Computed values

We ran r²SCAN on InNb6Ta (Pm-3) and found that its E_above_hull is 0.0 meV/atom, its cohesive energy is 6.18 eV per atom, its electronic DOS g(EF) is 0.73 per eV per atom, its unenhanced Sommerfeld coefficient γ is 13.68 mJ/(mol K²), its D_calc is 9.57 g/cc and its formation energy per atom including spin-orbit coupling is -0.068 eV per atom.

When Al4Pt2Zr (Pnma) is calculated with r²SCAN, the E_above_hull is 32 meV/atom, the cohesive energy is 5.47 eV per atom, the electronic DOS g(EF) is 0.40 per eV per atom, the unenhanced Sommerfeld coefficient γ is 6.65 mJ/(mol K²), the D_calc is 8.46 g/cc and the formation energy per atom including spin-orbit coupling is -0.982 eV per atom.

As measured, Cu0.4Ti0.6 (alloy, amorphous) has a Sommerfeld coefficient of 4.79 mJ/(mol K²) (melt-spun ribbon, pulse calorimetry). When Cu2Ti3 (P4/nmm) (spin-orbit: if heavy) is calculated with r2SCAN with the coupling to phonons, the linear specific heat coefficient γel (r2SCAN, incl. any SOC correction) is 8.39 mJ/(mol K²).

We ran r²SCAN on IrCu (P4/nmm) and found that its lowest q = 0 optical phonon frequency ν_opt (minus sign if imaginary) is 114.3 cm^-1, its mean linear expansion coefficient α at 300 K is 8.899 ppm/K, its average Grüneisen parameter at 300 K is 1.994, its molar heat capacity at constant pressure and 300 K is 49.06 J/(mol K) and its entropy at 298.15 K is 67.92 J/(mol K).

We ran r2SCAN, harmonic, at constant volume on beta-trigermanium tetranitride (Ge3N4) (P63/m) and found that its r²SCAN-calculated harmonic lattice heat capacity Cv at 298 K is 114.1 J/(mol K).

When NiFeN (P4/mmm) is calculated with r²SCAN, the E_above_hull is 97 meV/atom, the cohesive energy is 4.73 eV per atom, the electronic DOS g(EF) is 0.58 per eV per atom, the unenhanced Sommerfeld coefficient γ is 4.08 mJ/(mol K²) and the D_calc is 7.31 g/cc.

We ran PBEsol+DMFT on MoAs2 (molybdenum diarsenide) (P63/mmc) and found that its electronic specific heat coefficient is 1.215 mJ/(mol K²).

We ran r2SCAN+U on MoBaF6 (P-1) and found that its heat capacity at constant volume (50 K) is 46.4 J/(mol K), its heat capacity at constant volume (100 K) is 97.6 J/(mol K), its heat capacity at constant volume (200 K) is 147.2 J/(mol K), its heat capacity at constant volume (298 K) is 169.6 J/(mol K), its heat capacity at constant volume (600 K) is 190.4 J/(mol K) and its heat capacity at constant volume (1000 K) is 196.0 J/(mol K).

We ran r2SCAN, harmonic on TaHfC (Pnma) and found that its r2SCAN first phonon gap ω_top/ω_bottom (no gap = 1) is 2.63, its zero-point energy (r2SCAN) is 55.3 meV/atom and its DFT (r2SCAN) vibrational entropy at T = 298 K is 77.7 J/(mol K).

When In2Eu6NH (Fm-3m) is calculated with r2SCAN+rVV10, the E_above_hull is 0.0 meV/atom, the cohesive energy is 3.41 eV per atom, the electronic DOS g(EF) is 1.16 per eV per atom, the unenhanced Sommerfeld coefficient γ is 27.3 mJ/(mol K²) and the D_calc is 7.39 g/cc.

When NaClF5 (Cmcm) is calculated with r²SCAN, the E_above_hull is 108 meV/atom, the cohesive energy is 2.20 eV per atom, the electronic DOS g(EF) is 0.08 per eV per atom, the unenhanced Sommerfeld coefficient γ is 1.40 mJ/(mol K²) and the D_calc is 2.47 g/cc.

When InRh4Hf3 (R-3m) is calculated with r²SCAN, the E_above_hull is 25 meV/atom, the cohesive energy is 6.29 eV per atom, the electronic DOS g(EF) is 0.62 per eV per atom, the unenhanced Sommerfeld coefficient γ is 11.60 mJ/(mol K²), the D_calc is 12.87 g/cc and the formation energy per atom including spin-orbit coupling is -0.889 eV per atom.

We ran PBEsol+DMFT on SnTi3C (Pm-3m) and found that its electronic specific heat coefficient is 13.005 mJ/(mol K²).

We ran r²SCAN on ordered Si0.5Ge0.5 (P-3m1) and found that its lowest q = 0 optical phonon frequency ν_opt (minus sign if imaginary) is 87.04 cm^-1, its mean linear expansion coefficient α at 300 K is 4.090 ppm/K, its linear thermal expansivity normal to the c-axis at 300 K is 3.930 ppm/K, its linear expansion coefficient α∥c at 300 K is 4.411 ppm/K, its average Grüneisen parameter at 300 K is 0.623 and its molar heat capacity at constant pressure and 300 K is 21.50 J/(mol K).

When Ag4Cs3Cl9 (R-3m) is calculated with r2SCAN+rVV10, the E_above_hull is 21 meV/atom, the cohesive energy is 3.00 eV per atom, the electronic DOS g(EF) is 0.25 per eV per atom, the unenhanced Sommerfeld coefficient γ is 9.6 mJ/(mol K²) and the D_calc is 4.43 g/cc.

We ran PBEsol+DMFT on TaW2Cu (Fm-3m) and found that its electronic specific heat coefficient is 7.088 mJ/(mol K²).

We ran r2SCAN+rVV10 on YbCdO2H2Cl2 (P3m1) and found that its E_above_hull is 55 meV/atom, its cohesive energy is 3.90 eV per atom, its electronic DOS g(EF) is 0.45 per eV per atom, its unenhanced Sommerfeld coefficient γ is 8.48 mJ/(mol K²), its D_calc is 5.28 g/cc and its formation energy per atom including spin-orbit coupling is -1.828 eV per atom.

We ran r²SCAN on NbRhSr4O8 (Cmmm) and found that its vibrational contribution to the entropy at 50 K is 25 J/(mol K), its vibrational contribution to the entropy at 100 K is 94 J/(mol K), its vibrational contribution to the entropy at 200 K is 228 J/(mol K), its vibrational contribution to the entropy at 298 K is 333 J/(mol K), its vibrational contribution to the entropy at 600 K is 550 J/(mol K) and its vibrational contribution to the entropy at 1000 K is 722 J/(mol K).

We ran r²SCAN on Pd3NiTiZr2As4 (Pm) and found that its E_above_hull is 35 meV/atom, its cohesive energy is 4.89 eV per atom, its electronic DOS g(EF) is 0.19 per eV per atom, its unenhanced Sommerfeld coefficient γ is 4.8 mJ/(mol K²) and its D_calc is 7.95 g/cc.

We ran r2SCAN, harmonic on Pd3Te2 (R32) and found that its r2SCAN first phonon gap ω_top/ω_bottom (no gap = 1) is 1, its zero-point energy (r2SCAN) is 23.8 meV/atom and its DFT (r2SCAN) vibrational entropy at T = 298 K is 197.0 J/(mol K).

When RhFe2Mn3As3 (Amm2) is calculated with r²SCAN, the E_above_hull is 57 meV/atom, the cohesive energy is 3.99 eV per atom, the electronic DOS g(EF) is 0.38 per eV per atom, the unenhanced Sommerfeld coefficient γ is 8.01 mJ/(mol K²) and the D_calc is 8.00 g/cc.

When InNi3Sc4 (R-3m) (lattice parameters set to Sc4Pd3In values) is calculated with PBEsol+DMFT, the electronic specific heat coefficient is 14.128 mJ/(mol K²).

We ran r2SCAN+rVV10 on melt-quenched amorphous Ge–As–Se (38 at.% Ge, 7 at.% As and 55 at.% Se) (remark: a learned potential made the glass) and found that its S_vib(300 K) is 4.75 k_B per atom and its zero-point energy (ZPE) is 27.7 meV/atom.

When AlNiCoHf (F-43m) is calculated with r²SCAN, the E_above_hull is 3 meV/atom, the cohesive energy is 5.43 eV per atom, the electronic DOS g(EF) is 0.20 per eV per atom, the unenhanced Sommerfeld coefficient γ is 1.88 mJ/(mol K²), the D_calc is 9.65 g/cc and the formation energy per atom including spin-orbit coupling is -0.602 eV per atom.

When Pt9Mn2As (P4/mmm) is calculated with r²SCAN, the E_above_hull is 88 meV/atom, the cohesive energy is 5.38 eV per atom, the electronic DOS g(EF) is 0.66 per eV per atom, the unenhanced Sommerfeld coefficient γ is 18.7 mJ/(mol K²), the D_calc is 17.68 g/cc and the formation energy per atom including spin-orbit coupling is -0.314 eV per atom.

Experiment gives FeAl2 (phase not stated) a linear thermal expansion coefficient of 11.2 10⁻⁶/K (293 K). We ran r²SCAN on MoSi2-type FeAl2 (I4/mmm) and found that its lowest q = 0 optical phonon frequency ν_opt (minus sign if imaginary) is 278.1 cm^-1, its mean linear expansion coefficient α at 300 K is 8.360 ppm/K, its linear thermal expansivity normal to the c-axis at 300 K is 8.232 ppm/K, its linear expansion coefficient α∥c at 300 K is 8.617 ppm/K, its average Grüneisen parameter at 300 K is 1.486 and its molar heat capacity at constant pressure and 300 K is 63.06 J/(mol K).

We ran r²SCAN on PbMgP2 (I-42d) and found that its lowest q = 0 optical phonon frequency ν_opt (minus sign if imaginary) is 61.49 cm^-1, its mean linear expansion coefficient α at 300 K is 4.465 ppm/K, its average Grüneisen parameter at 300 K is 0.520, its molar heat capacity at constant pressure and 300 K is 90.04 J/(mol K) and its entropy at 298.15 K is 125.00 J/(mol K).

We ran PBEsol+DMFT on VZr3C2N2 (R-3m) (remark: not the ground state) and found that its electronic specific heat coefficient is 25.320 mJ/(mol K²).

We ran r²SCAN on In5Pd2Y4 (P2/m) and found that its E_above_hull is 67 meV/atom, its cohesive energy is 4.05 eV per atom, its electronic DOS g(EF) is 0.57 per eV per atom, its unenhanced Sommerfeld coefficient γ is 14.9 mJ/(mol K²) and its D_calc is 7.08 g/cc.

We ran r²SCAN on Ni5SnP (P4/mmm) and found that its E_above_hull is 0.0 meV/atom, its cohesive energy is 4.62 eV per atom, its electronic DOS g(EF) is 0.62 per eV per atom, its unenhanced Sommerfeld coefficient γ is 10.29 mJ/(mol K²), its D_calc is 8.66 g/cc and its formation energy per atom including spin-orbit coupling is -0.346 eV per atom.

We ran r²SCAN on Ba4AuSn (C2/c) and found that its E_above_hull is 76 meV/atom, its cohesive energy is 3.06 eV per atom, its electronic DOS g(EF) is 0.69 per eV per atom, its unenhanced Sommerfeld coefficient γ is 9.78 mJ/(mol K²), its D_calc is 5.27 g/cc and its formation energy per atom including spin-orbit coupling is -0.592 eV per atom.

When Fe3Sn (P63/mmc) (on the lattice of Fe3Ga) is calculated with PBEsol+DMFT, the electronic specific heat coefficient is 90.88 mJ/(mol K²).